DFT results

formula; symmetry; method; calculated least direct gap by G0W0 with spin-orbit coupling [eV]; calculated excess of the least direct gap over the band gap by G0W0 with spin-orbit coupling [eV]
CdAg₂SiSe₂S₂; C2; G0W0 from r2SCAN (with r2SCAN's spin-orbit coupling added); 1.99; 0.11
Ga3AsTeSe2; Cm; G0W0 from r2SCAN (with r2SCAN's spin-orbit coupling added); 1.43; 0.21